Calculated properties

When a (110) slab of ScZrZn2 (Fm-3m, no. 225) (7.0 Å thick) is calculated with HSE12s+SOC, the average DOS within approximately ±0.2 eV of the Fermi level is 0.776 states/eV per atom. When AgMnO2 (C2/m, no. 12) is calculated with DFT-PBEsol (remark: not the ground state), the average DOS within approximately ±0.2 eV of the Fermi level is 0.185 states/eV per atom, the average Fermi velocity is 2.180 10⁵ m/s, the spin polarisation in the vicinity of the Fermi level is 18.97 % and the largest local spin magnetic moment μ_spin is 3.309 μB. We ran DFT-r2SCAN on TiWIrCu (Pm, no. 6) and found that its average DOS within approximately ±0.2 eV of the Fermi level is 0.568 states/eV per atom. When ZrInSe (P4/nmm, no. 129) is calculated with HISS, the average DOS within approximately ±0.2 eV of the Fermi level is 0.322 states/eV per atom.